1. In3Al2P4Sb in R3m, (11-20) surface, 8.3 Å film: DFT-r2SCAN VBM depth below vacuum 5.34 eV